Computed values

With r2SCAN, we obtain for tetragonal Ir₂NiScB (P4/mmm) a L* (CIELAB colour) of 78, an a* (CIELAB colour) of 0.00, a b* (CIELAB color) of 4 and a C* of 4.
Calculations on trigonal Au₂Ni₇ (P-31m) with r2SCAN yield a L* (CIELAB colour) of 86, an a* (CIELAB colour) of 0.00, a b* (CIELAB color) of 5 and a C* of 5.
With r2SCAN, we obtain for Mg14ZnSn (Amm2) a L* (CIELAB colour) of 95, an a* (CIELAB colour) of 0.00, a b* (CIELAB color) of 0.00 and a C* of 0.00.
Calculations on cubic Al₄YSr (F-43m) with r2SCAN yield a L* (CIELAB colour) of 82, an a* (CIELAB colour) of -6, a b* (CIELAB color) of 3 and a C* of 7.
Calculations on orthorhombic InRu₆Hf₅ (Immm) with r2SCAN yield a L* (CIELAB colour) of 75, an a* (CIELAB colour) of 1, a b* (CIELAB color) of 2 and a C* of 2.
Calculations on tetragonal Ga₂WHf₂ (P4/mbm) with r2SCAN yield a L* (CIELAB colour) of 71, an a* (CIELAB colour) of -3, a b* (CIELAB color) of -4 and a C* of 5.
Calculations on trigonal InZrHfC (P-3m1) with r2SCAN yield a L* (CIELAB colour) of 76, an a* (CIELAB colour) of -2, a b* (CIELAB color) of 2 and a C* of 3.
With r2SCAN, we obtain for monoclinic MoNbTa₄ (C2/m) a L* (CIELAB colour) of 75, an a* (CIELAB colour) of 2, a b* (CIELAB color) of -1 and a C* of 3.
Calculations on orthorhombic GaCuPd₄ (Cmmm) with r2SCAN yield a L* (CIELAB colour) of 81, an a* (CIELAB colour) of 2, a b* (CIELAB color) of 6 and a C* of 6.
Calculations on trigonal Al₄Ac₃Si₆ (P-3m1) with r2SCAN yield a L* (CIELAB colour) of 72, an a* (CIELAB colour) of -1, a b* (CIELAB color) of -2 and a C* of 2.
With r2SCAN, we obtain for orthorhombic Zn₂Ni (Pnma) a L* (CIELAB colour) of 78, an a* (CIELAB colour) of 4, a b* (CIELAB color) of 9 and a C* of 10.
Calculations on rhombohedral InTlMg₂ (R-3m) with r2SCAN yield a L* (CIELAB colour) of 86, an a* (CIELAB colour) of 1, a b* (CIELAB color) of -9 and a C* of 9.
With r2SCAN, we obtain for orthorhombic PdZrMg₂ (Cmcm) a L* (CIELAB colour) of 82, an a* (CIELAB colour) of 0.00, a b* (CIELAB color) of 7 and a C* of 7.
Calculations on TiCoNiSn (F-43m) with r2SCAN yield a L* (CIELAB colour) of 73, an a* (CIELAB colour) of -1, a b* (CIELAB color) of -3 and a C* of 4.
Calculations on SrRu2Al10 (Cmcm) with r2SCAN yield a L* (CIELAB colour) of 81, an a* (CIELAB colour) of -1, a b* (CIELAB color) of -1 and a C* of 1.
With r2SCAN, we obtain for monoclinic Ga₄In₃Zn₂ (C2/m) a L* (CIELAB colour) of 95, an a* (CIELAB colour) of 0.00, a b* (CIELAB color) of 0.00 and a C* of 0.00.